Simulation summary

Ti4TaV3Mn2 in Amm2 was studied in BEEF-vdW, where its unit cell volume equals 293.6 Å³ and its number of atoms in the cell equals 20. Within r2SCAN meta-GGA, Li2TlBi in Fm-3m is found to have a unit cell volume of 366.1 Å³ and a number of atoms in the cell of 16. Within r2SCAN meta-GGA, hexagonal Sb₃Te₄ in P6₃/m, No. 176 is found to have a unit cell volume of 496.1 Å³ and a number of formula units Z of 2. Within r²SCAN+U, monoclinic Hg₄NiF₁₀ in C2/m, No. 12 is found to have a unit cell volume of 406.8 Å³, a number of atoms in the cell of 30 and a volume per atom of 13.56 Å³. Within DFT (PBEsol), rhombohedral MnAl₃O₆ in R3, No. 146 is found to have a unit cell volume (hexagonal axes, 30 atoms) of 268.1 Å³. orthorhombic BaAgSF in Cmme, No. 67 was studied in r2SCAN meta-GGA, where its unit cell volume (16 atoms) equals 357.1 Å³. Within PET-OMat-S (machine-learned potential), cubic KNa₂As in Fm-3m, No. 225 is found to have a unit cell volume of 413.1 Å³, a number of formula units Z of 4 and a volume per atom of 25.82 Å³. Within r²SCAN+rVV10, tetragonal CuSnO₂ in P4mm, No. 99 (remark: doubtful: it relaxed to a cell whose proportions differ from the given one's by over 8%) is found to have a unit cell volume of 63.32 Å³, a number of atoms in the cell of 4 and a volume per atom of 15.83 Å³. Within PET-OMat-S (machine-learned potential), cubic LiZrIrGe in F-43m, No. 216 is found to have a unit cell volume of 248.0 Å³, a number of formula units Z of 4 and a volume per atom of 15.50 Å³. Within mBEEF, tetragonal TiPtAl₅ in P4/mmm, No. 123 is found to have a unit cell volume (Z = 1) of 112.8 Å³. Within r²SCAN+rVV10, orthorhombic titanium nitride fluoride in Pbcm, No. 57 is found to have a unit cell volume of 123.5 Å³ and a number of atoms in the cell of 12. trigonal Zn₃S₂Te in P3m1, No. 156 was studied in DFT-LDA, where its unit cell volume equals 127.9 Å³, its number of formula units Z equals 1 and its volume per atom equals 21.32 Å³. rock-salt hafnium nitride in Fm-3m, No. 225 was studied in LAK, where its unit cell volume equals 94.10 Å³, its number of atoms in the cell equals 8 and its volume per atom equals 11.76 Å³. Within DFT (PBEsol), monoclinic Sc₆As₂PSb₂Bi in C2/m, No. 12 is found to have a unit cell volume of 527.6 Å³ and a number of formula units Z of 2. cubic perovskite cesium lead chloride was studied in PET-MAD-S 1.6+D3(BJ) (machine-learned potential), where its unit cell volume (5 atoms) equals 179.7 Å³ and its volume per atom equals 35.95 Å³. cubic Fr₃(NH₃)₄F₃ in I-43d, No. 220 was studied in r2SCAN meta-GGA, where its unit cell volume (88 atoms) equals 1136 Å³ and its volume per atom equals 12.91 Å³. tetragonal BaSr₄Mg in P4/mmm, No. 123 was studied in MACE-MPA-0 (machine-learned potential), where its unit cell volume (6 atoms) equals 300.2 Å³. rhombohedral MgCdO₂ in R-3m, No. 166 was studied in DFT-LDA, where its unit cell volume (hexagonal axes) equals 132.2 Å³, its number of atoms in the cell equals 12 and its volume per atom equals 11.02 Å³. Within DFT (PBEsol), tetragonal CaMg₂Cd₂ in I4/mmm, No. 139 is found to have a unit cell volume (Z = 2) of 250.0 Å³. Within PET-MAD-S 1.6 (machine-learned potential), hexagonal ZrNbAlC in P-6m2, No. 187 is found to have a unit cell volume (8 atoms) of 126.6 Å³ and a volume per atom of 15.82 Å³. Pr2Fe2O3Se2 in I4/mmm was studied in r2SCAN meta-GGA, where its unit cell volume equals 303.0 Å³ and its number of atoms in the cell equals 18. Within DFT (PBE), cubic FeNi in Pm-3m, No. 221 is found to have a unit cell volume of 23.18 Å³ and a number of atoms in the cell of 2. Within DFT (PBEsol), orthorhombic Rb₂Na₂MgZn₃As₄ in Fmm2, No. 42 is found to have a unit cell volume of 1178 Å³, a number of atoms in the cell of 48 and a volume per atom of 24.55 Å³. Mg5S4Te in I-4m2 was studied in DFT-LDA, where its unit cell volume equals 473.6 Å³ and its number of formula units Z equals 2.